At the r²SCAN level, Ba2PtCmO6 (Fm-3m) shows a formation energy per atom including spin-orbit coupling of -2.444 eV atom⁻¹ and a N(E$_F$) including spin-orbit coupling of 0.84 per eV per atom. At the r²SCAN level, Na5CmO5 (C2/m) shows a formation energy per atom including spin-orbit coupling of -1.957 eV atom⁻¹ and a N(E$_F$) including spin-orbit coupling of 0.22 per eV per atom. According to r²SCAN, CmPdCuSi$_2$ (I$\bar{4}$m2) has a formation energy per atom including spin-orbit coupling of -0.730 eV atom⁻¹ and a N(E$_F$) including spin-orbit coupling of 0.33 per eV per atom.